Simulation summary

F-43m ZnSe(100) on I-42d CdSnP2(100), fit 3 | r2SCAN+rVV10 | work of separation 1.80 J/m² | shortest distance across 2.33 Å | interface dipole 1.55 eV
CoNi2 [I4/mmm], (001) biaxial strain, ε_∥ = +1%, ε_⊥ = 0 | DFT (r2SCAN) | lowest optical phonon at the zone centre (negative if imaginary) 178.8 cm⁻¹
MoNb2O9Sr3 [P-3m1] | r2SCAN+U | resistivity times mean free path along worst axis 48.8 ×10⁻¹⁶ Ω m² | spin polarisation of current -100 %
monoclinic Ga2O3(100) deposited on CaSc2O4(100) | r2SCAN+rVV10 | work of separation 1.27 J/m² | shortest distance across 1.95 Å | interface dipole 1.52 eV
Cu3Pt4Si [I4/mmm] | DFT (r2SCAN) | energy of formation -0.36 eV/atom
Ir2NbSrTa [I-4m2] | DFT (r2SCAN) (remark: metallic, and in good metals electrons carry most of the heat) | bulk over shear modulus 2.42 | longitudinal sound speed 4.35 km/s | transverse sound speed 2.24 km/s | mean sound speed 2.51 km/s | Debye temperature 270 K | minimum lattice thermal conductivity 0.64 W/(m K)
C7H11N3O5 [P21] | r2SCAN+rVV10 | nearest neighbours (H–O) 0.97 Å | nearest neighbours (H–N) 1.03 Å | nearest neighbours (C–H) 1.09 Å | nearest neighbours (C–O) 1.22 Å | nearest neighbours (C–N) 1.37 Å
Ba3In4Sr4 [Immm] | DFT (r2SCAN) | resistivity times mean free path along worst axis 112 ×10⁻¹⁶ Ω m² | spin polarisation of current 59 %
Mg4Nb2S9 [P63/m] | TM (remark: doubtful) | mean electron mass 0.97 m_e
CuCoPd2As2 [P-4m2] | DFT (PBEsol) | lowest optical phonon at the zone centre (negative if imaginary) 52.08 cm⁻¹
C2GaPTi4 [P-6m2] | DFT (r2SCAN) | nearest neighbours (Ti–C) 2.12 Å | nearest neighbours (Ti–P) 2.50 Å | nearest neighbours (Ti–Ga) 2.82 Å
CuV2O6 [P-1], start: r²SCAN | spin-polarised G0W0 from r2SCAN (with r2SCAN+U's spin-orbit coupling added) | band gap by G0W0 from r2SCAN with spin-orbit coupling 2.72 eV | splitting of the conduction edge between the spins by G0W0 from r2SCAN with spin-orbit coupling 0.00 eV | margin from the conduction edge up to the lowest empty d level by G0W0 from r2SCAN with spin-orbit coupling 0.00 eV
Ge2In2S7 [Fd-3m] | MACE-MPA-0 (machine-learned potential) | lowest optical phonon at the zone centre (negative if imaginary) -52.61 cm⁻¹
Cu2ZnSiTe2S2 [C2] | DFT (r2SCAN) | Frohlich binding (hole) 16 meV | Frohlich binding (electron) 7 meV
FeO6TiW [P42nm] | r2SCAN+U | mean Bader charge (Fe) 1.56 e | mean Bader charge (Ti) 2.42 e | mean Bader charge (W) 3.24 e | mean Bader charge (O) -1.20 e
PSe2 [R-3m] | r2SCAN+D3(BJ) | density 4.922 g/cm³ | mean distance to the nearest neighbour 2.483 Å | lattice constant a 3.462 Å | lattice constant c 36.84 Å | mean distance from the P site to its 6 nearest neighbours 2.483 Å